Calculated properties

AlTlO3 (No. 62) by HSE → calculated least direct gap 2.21 eV, density 9.07 g/cm³, energy above competing phases 65 meV/atom
Sr4GaCN5 (No. 14) by r²SCAN → net magnetic moment 0.00 μB/atom
cesium metatantalate (CsTaO3) (No. 160) by r²SCAN → formation energy -2.65 eV/atom
zinc-blende aluminium arsenide by GW (G0W0@PBE) → calculated smallest direct gap 2.988 eV; vs lab value: smallest direct gap 3.02 eV (300 K)
FeCoNiO4 (No. 91) by r²SCAN+U → density 5.50 g/cm³, energy above competing phases 41 meV/atom
epsilon-HfH2 (I4/mmm), +0.8% biaxial strain in the (001) plane by PET-MAD-S 1.6 (machine-learned potential) (remark: doubtful: it relaxed to a cell whose proportions differ from the given one's by over 8%) → energy relative to the unstrained cell 0.440 meV/atom, mean in-plane stress, positive in tension 1.109 GPa
half-Heusler SnIrTa by r²SCAN+rVV10 → density 13.85 g/cm³, energy above competing phases -166 meV/atom, cohesive energy 7.01 eV/atom
sodium aluminum iodide (NaAlI4) (No. 31) by r²SCAN+rVV10 → largest longitudinal piezoelectric stress coefficient e 0.16 C/m²